{"compound": "FrKAgAuTe₂", "space_group": "P3m1, trigonal", "system": "1 + 1 superlattice", "method": "DFT-PBEsol", "Debye temperature from elastic constants [K]": 151.6}